DFT results

monoclinic strontium gold germanide (Sr₃AuGe₃) (C2/m, monoclinic) was studied in r2SCAN meta-GGA, where its unit-cell volume (28 atoms) equals 761.6 Å³.

Within optB86b-vdW, hexagonal BiSeBr (P6₃mc, hexagonal) is found to have a unit-cell volume of 189.4 Å³, a number of formula units Z of 2 and a volume per atom of 31.57 Å³.

Within r2SCAN meta-GGA, monoclinic barium lanthanum nitride (BaLaN₄) (C2, monoclinic) is found to have a unit-cell volume (12 atoms) of 195.9 Å³ and a volume per atom of 16.32 Å³.

Within r2SCAN meta-GGA, orthorhombic iron nickel hydride (Fe₂NiH) (Immm, orthorhombic) is found to have a unit-cell volume of 73.52 Å³, a number of formula units Z of 2 and a volume per atom of 9.190 Å³.

Within MACE-MPA-0 (machine-learned potential), orthorhombic chromium gallium fluoride (CrGaF₅) (Immm, orthorhombic) is found to have a unit-cell volume of 190.2 Å³, a number of formula units Z of 2 and a volume per atom of 13.59 Å³.

Within r2SCAN meta-GGA, tetragonal MnPtCu₂ intermetallic (I-4m2, tetragonal) is found to have a unit-cell volume (Z = 2) of 105.4 Å³.

Within HSE06 hybrid DFT, trigonal sodium tin arsenide (NaSnAs) (P3m1, trigonal) is found to have a unit-cell volume (Z = 1) of 82.95 Å³ and a volume per atom of 27.65 Å³.

Within PET-OMat-S (machine-learned potential), tetragonal Ga₃NP₂ (I-4m2, tetragonal) is found to have a unit-cell volume of 209.7 Å³ and a number of atoms in the cell of 12.

monoclinic ordered Mg₀.₅Zn₀.₁₂₅Cd₀.₃₇₅Te (C2, monoclinic) was studied in PET-OMat-S+D3(BJ) (machine-learned potential), where its unit-cell volume (32 atoms) equals 1056 Å³ and its volume per atom equals 32.99 Å³.

WMoIrCo (Pmmm) was studied in DFT-LDA, where its unit-cell volume (4 atoms) equals 53.86 Å³.

Within r²SCAN+rVV10, tetragonal Be₃Te₂I₂ (I-42d, tetragonal) is found to have a unit-cell volume of 2895 Å³ and a number of formula units Z of 16.

wüstite (FeO) was studied in AM05, where its unit-cell volume (Z = 4) equals 74.32 Å³.

Within r²SCAN+rVV10, monoclinic indium hafnium iodide (In₂HfI₆) (P2₁/c, monoclinic) is found to have a unit-cell volume of 699.7 Å³, a number of formula units Z of 2 and a volume per atom of 38.87 Å³.

Within r2SCAN meta-GGA, tetragonal Ba₄CuAgAu₂O₈ (I4/mmm, tetragonal) is found to have a unit-cell volume (32 atoms) of 561.9 Å³.

Nb6I13F (Cc) was studied in r²SCAN+rVV10, where its unit-cell volume (Z = 4) equals 2758 Å³.

hexagonal MnCN₂ (P6₃/mmc, hexagonal) was studied in DFT (PBEsol) (remark: not the ground state), where its unit-cell volume (Z = 2) equals 89.00 Å³.

Within r²SCAN+D3(BJ), triclinic C₈H₈OS₂ (P-1, triclinic) is found to have a unit-cell volume of 387.3 Å³, a number of atoms in the cell of 38 and a volume per atom of 10.19 Å³.

monoclinic In₅GaAl₂N₂P₆ (Cm, monoclinic) was studied in DFT (PBEsol), where its unit-cell volume equals 666.5 Å³, its number of formula units Z equals 2 and its volume per atom equals 20.83 Å³.

Within DFT (PBE), monoclinic lanthanum yttrium tantalum oxide (LaYTa₂O₈) (C2, monoclinic) is found to have a unit-cell volume of 318.0 Å³ and a number of atoms in the cell of 24.

tetragonal Ti₆Rh₈NiPd intermetallic (I4/mmm, tetragonal) was studied in PET-OMat-S (machine-learned potential), where its unit-cell volume equals 468.4 Å³ and its number of formula units Z equals 2.

GdB6 (Pm-3m) was studied in r2SCAN meta-GGA, where its unit-cell volume equals 68.95 Å³, its number of atoms in the cell equals 7 and its volume per atom equals 9.850 Å³.

monoclinic Ga₃AlNSb₃ (Cm, monoclinic) was studied in r2SCAN meta-GGA, where its unit-cell volume equals 378.2 Å³ and its number of atoms in the cell equals 16.

monoclinic Be₂Hg₂Se₃S (Pm, monoclinic) was studied in optPBE-vdW, where its unit-cell volume equals 181.0 Å³ and its number of formula units Z equals 1.

Within DFT-LDA, hexagonal BaZnGeSb₂ (P-6m2, hexagonal) is found to have a unit-cell volume of 307.0 Å³ and a number of atoms in the cell of 10.